Calculated properties

Formula & Symmetry & Functional & (1/ρ)(dρ/dT) at room temperature [% per K] & Specific electrical resistance at 77 K [uOhm cm] & 8 nm wire resistivity at room temperature along the best of three axes [uOhm cm] & Current-weighted carrier mean free path ℓ (300 K) [nm] & τ_Drude (300 K) [fs] & κ_e (Wiedemann–Franz, 300 K) [W/(m·K)] \\
\hline
CaCu2Si2 & I4/mmm & DFT-r2SCAN & 0.39 & 1.0 & 17 & 15 & 16 & 86 \\
WN & Cm & PBEsol+SOC & 0.45 & 3.2 & 52 & 16 & 35 & 26 \\
Ba2ZnIn3 & Cm & DFT-r2SCAN & 0.34 & 13 & 73 & 5.5 & 9.2 & 12 \\
Li4Pr3Ge4 & Immm & DFT-r2SCAN & 0.36 & 7.0 & 47 & 9.4 & 16 & 17 \\
Zr4Zn2O & C2/m & DFT-r2SCAN & 0.36 & 14 & 55 & 1.8 & 4.4 & 8.7 \\
LaRhGe2 & Cmcm & DFT-r2SCAN & 0.35 & 5.8 & 29 & 5.0 & 7.4 & 24 \\
PrNiGe3 & Cmmm & DFT-r2SCAN & 0.35 & 6.0 & 41 & 7.6 & 9.9 & 23 \\
Heusler Cu2HfAl & - & PBEsol+SOC & 0.35 & 2.6 & 23 & 8.7 & 11 & 54 \\
TmTl3 & Pm-3m & DFT-r2SCAN & 0.34 & 4.0 & 31 & 7.1 & 6.2 & 43 \\
Sc4NbRu5 & P4/mmm & DFT-r2SCAN & 0.37 & 0.97 & 12 & 16 & 21 & 110 \\
La2IrAu3Ge4 & P4mm & DFT-r2SCAN & 0.35 & 5.8 & 39 & 6.8 & 8.9 & 26 \\
CaCoSi & P4/nmm & DFT-r2SCAN & 0.38 & 3.0 & 32 & 8.8 & 16 & 36 \\
Ca5Cu2Ga & I4/mcm & DFT-r2SCAN & 0.35 & 12 & 88 & 5.6 & 14 & 13 \\
PrZn5 & P6/mmm & DFT-r2SCAN & 0.35 & 5.9 & 33 & 6.3 & 8.2 & 25 \\
BaSr2Ga2Ge2 & Immm & DFT-r2SCAN & 0.35 & 19 & 66 & 5.1 & 9.7 & 8.0 \\
Zr4AlC2 & Cmcm & DFT-r2SCAN & 0.41 & 4.2 & 33 & 5.1 & 11 & 19 \\